Calculated properties

Task: estimate the vdW-DF-cx result for MgAg2Cd (Fm-3m).
Answer: cell volume 287.7 Å³ and number of formula units Z 4

Task: estimate the GFN1-xTB (tight binding) result for AlGa2As3 (Imm2).
Answer: cell volume 278.6 Å³ and number of atoms in the cell 12

Task: estimate the r²SCAN result for Ti5Co6Al (Immm).
Answer: cell volume (24 atoms) 312.7 Å³ and volume per atom 13.03 Å³

Q: What does GGA-PBEsol give for Au2CdSnS4 (I-42m)?
A: The cell volume (Z = 2) is 376.8 Å³ and the volume per atom is 23.55 Å³.

Q: What does r²SCAN give for laffittite (AgHgAsS3)?
A: The cell volume (Z = 4) is 544.2 Å³.

Q: What does r²SCAN+SOC give for PtAu (P63/mmc)?
A: The cell volume (Z = 2) is 65.08 Å³ and the volume per atom is 16.27 Å³.

Q: What does PBEsol+D3(BJ) give for HAlO2 (Pmmn)?
A: The cell volume (Z = 2) is 62.19 Å³.

Q: What does r²SCAN+rVV10 give for InNbF8 (P21212)?
A: The cell volume is 274.4 Å³ and the number of atoms in the cell is 20.

Q: What does GGA-PBEsol give for Ag2ZnSnS2Te2 (Fmm2)?
A: The cell volume (32 atoms) is 842.8 Å³.

Q: What does SevenNet-l3i5 (machine-learned potential) give for GdTaSbO (P4/nmm)?
A: The cell volume (8 atoms) is 163.1 Å³.

Task: estimate the r²SCAN+rVV10 result for AgIn2AsTe2 (I-4m2).
Answer: cell volume (12 atoms) 378.7 Å³

Q: What does GGA-PBEsol give for NiAs-type platinum monobismuthide (P63/mmc)?
A: The cell volume is 90.45 Å³, the number of atoms in the cell is 4 and the volume per atom is 22.61 Å³.